- Mg4RhAu6Ga6 (Im-3m): r²SCAN unit cell volume (Z = 2) 580.0 Å³
- CaCu2P2 (I4/mmm): GGA-PBEsol unit cell volume (Z = 2) 151.4 Å³
- MoSTe (R3m): optB88-vdW unit cell volume (hexagonal axes, 9 atoms) 198.2 Å³
- YInBr6 (C2): r²SCAN+rVV10 unit cell volume 521.1 Å³, number of atoms in the cell 16
- Al5GaP6 (P31m): GGA-PBEsol unit cell volume (12 atoms) 246.6 Å³
- Lu3P2S (P-3m1): r²SCAN unit cell volume (6 atoms) 123.1 Å³, volume per atom 20.51 Å³
- LiZn (R-3m): PET-MAD-S 1.6 (machine-learned potential) unit cell volume (hexagonal axes) 86.42 Å³, number of formula units Z 3
- YScCu2 (P4/mmm): r²SCAN unit cell volume 75.49 Å³, number of atoms in the cell 4, volume per atom 18.87 Å³
- TiAu2 (I4/mmm): MS2 unit cell volume 99.00 Å³, number of atoms in the cell 6, volume per atom 16.50 Å³
- Mo2N (I41/amd): MACE-MPA-0 (machine-learned potential) unit cell volume 147.5 Å³, number of atoms in the cell 12, volume per atom 12.29 Å³
- In2GaAsSb2 (P-4m2): PET-MAD-S 1.6 (machine-learned potential) unit cell volume 368.4 Å³, number of atoms in the cell 12
- Mn7Os3 (P21): r²SCAN unit cell volume 290.0 Å³, number of atoms in the cell 20
- Ga2PAs (P3m1): DFT-LDA unit cell volume 83.67 Å³, number of formula units Z 1
- NaAg2BiCl6 (R-3): r²SCAN+rVV10 unit cell volume (hexagonal axes) 768.9 Å³, number of atoms in the cell 30
- AuGaSTe (R3m): MACE-MPA-0 (machine-learned potential) unit cell volume (hexagonal axes) 338.4 Å³, number of atoms in the cell 12
- K4CO4 (C2/c): r²SCAN unit cell volume 560.2 Å³, number of formula units Z 4, volume per atom 15.56 Å³